Computed values

When parawollastonite (CaSiO3) in P21/c is calculated with DD-r²SCANH, the calculated band gap is 8.82 eV. When Si$_{15}$BC$_{16}$ in P3m1 is calculated with r²SCANh, the calculated band gap is 0.00 eV. When InSe$_{2}$ in P$\bar{3}$m1 is calculated with HISS, the calculated band gap is 0.00 eV. Experiment gives PtAl2 (Fm-3m) a band gap of 0 eV (a metal, no gap). When fluorite-type PtAl$_{2}$ is calculated with DFT-HSE06, the calculated band gap is 0.00 eV. We ran GW (G₀W₀@PBEsol) on LiAgAl$_{2}$Sn$_{2}$Se$_{8}$ in Imm2 (uniaxial [001] strain of +1.5%, laterally clamped) and found that its calculated band gap is 0.56 eV. When Hf$_{3}$SiO$_{8}$ in P$\bar{4}$3m is calculated with DFT-r2SCAN, the calculated band gap is 4.81 eV. When ZnCd$_{3}$Te$_{4}$ in P3m1 is calculated with DFT-HSE06, the calculated band gap is 1.56 eV. We ran DFT-HSE06 on C$_{3}$H$_{4}$N$_{4}$O$_{2}$ in P2$_{1}$/c and found that its calculated band gap is 6.33 eV. We ran HSEsol on Ag$_{2}$CuSbTe$_{4}$ in I$\bar{4}$2m and found that its calculated band gap is 0.00 eV. We ran DFT-HSE06 on alpha-NaFeO2-type SrHfN$_{2}$ in R$\bar{3}$m (biaxially strained by -2% in the (0001) plane) and found that its calculated band gap is 0.80 eV. We ran DFT-HSE06 on KAgSn2Cl6 in P1 and found that its calculated band gap is 3.76 eV. We ran DFT-HSE06 on FrCuNpSe$_{3}$ in Cmcm and found that its calculated band gap is 1.83 eV.